{"compound": "rhombohedral YGaS2", "space_group": "No. 160", "method": "r²SCAN", "volume of the conventional unit cell (hexagonal axes) [Å³]": 295.2, "number of formula units Z": 3}